DFT results

Co$_3$Be$_2$Ge$_2$ (R$\bar{3}$m, no. 166) was studied in a learned potential, harmonic, at constant volume, without any electrons' part, on a structure that the potential relaxed and DFT didn't, where its MLIP harmonic C$_V$(298 K) equals 149.1 J/(mol K).
CuPt-ordered In2SbAs (R3m) was studied in r²SCAN+rVV10, harmonic, at constant volume, where its harmonic heat capacity C$_V$ at 298 K (r2SCAN) equals 96.0 J/(mol K).